At the r2SCAN+SOC level, CB electrons in tetradymite (Bi2Te2S) (remark: The undoped crystal's own electrons and holes change the coefficient by 10 μV/K or more up to 10¹⁸ per cm³ at 300 K, up to 10¹⁹ at 600 K and up to 10¹⁹ at 900 K, and the second set's often at heavier doping and lower temperature too. Those values hang on the gap, and on giving electrons and holes the same relaxation time. r2SCAN usually makes a gap too narrow. HSE06 gives these bands a gap of 0.18 eV) shows a Seebeck coefficient at 900 K (doping 1e+19 per cm³) of -97 μV/K and a Seebeck coefficient at 900 K (doping 1e+20 per cm³) of -119 μV/K.

At the DFT-r2SCAN level, Ag2InSn in P4/mmm, no. 123 shows a resistivity times mean free path along worst axis of 11.0 ×10⁻¹⁶ Ω m².

According to PET-OMAD-S (machine-learned potential), Cu6ZnGa in P-6m2, no. 187 has an energy of formation of -0.1 eV per atom.

At the DFT-r2SCAN level, Sc3CuAl2 in P4/mmm, no. 123 shows a shear modulus of 49.5 GPa, a Young's modulus of 124 GPa, a Poisson ratio of 0.26, a density of 3.76 g/cm³, a hydrostatic bulk modulus of 85.6 GPa and a universal anisotropy index of 2.2.

According to r2SCAN+rVV10, NiPSe3 in C2/m, no. 12 has a largest atomic moment of 1.32 μB, a magnetisation of 0.00 T and a lead of parallel spins over the best other order of -63 meV per magnetic atom.

At the DFT-r2SCAN level, Rh2AuBi2 in P4/mbm, no. 127 shows a resistivity times mean free path along worst axis of 29.8 ×10⁻¹⁶ Ω m².

According to r2SCAN+rVV10, AsP3 in Cm, no. 8 (at T = 300 K) has a median free path (heat carriers) of 73 nm, a median speed (heat carriers) of 3.0 km/s and a median lifetime (heat carriers) of 22 ps.

According to r2SCAN+U, BiCrSnO6 in P42nm, no. 102 has a net moment of 0.0 μB per atom.

At the DFT-r2SCAN level, Sr2GeI2 (100) in C2/m, no. 12 shows a surface ionization energy of 4.2 eV.

According to DFT-r2SCAN, Ba4Bi3SnO12 in Im-3m, no. 229 has a net moment of 0.0 μB per atom.

At the DFT-HSE06 level, C7H5N3OS in P21/c, no. 14 shows a computed least direct gap of 3.38 eV and a computed band gap with spin-orbit coupling of 3.36 eV.

According to DFT-HSE06, C28H28Cl2Sn2 in P-1, no. 2 has a computed band gap of 4.9 eV.

At the vdW-DF-cx level, SnGe3STe3 in Pm (remark: doubtful: it includes the strain energy of another functional's geometry) shows an energy of formation of -0.2 eV per atom.

At the DFT-HSE06 level, Rb2TaNbO6 in R3m, no. 160 shows a computed band gap of 3.4 eV.

At the r2SCAN+rVV10 level, Sr3Al2P4 in Pnnm, no. 58 shows a mean phonon frequency (Sr) of 119 cm-1, a mean phonon frequency (Al) of 281 cm-1 and a mean phonon frequency (P) of 251 cm-1.

At the HSE06+SOC level, the interface of AlxGa1−xP (x = 0.8125) with ZnxMg1−xS (x = 0.75) on In0.0625Ga0.9375P(110) shows a hole barrier from the first layer into the second of 1.003 eV, a computed first layer's gap of 2.245 eV and a computed second layer's gap of 3.534 eV.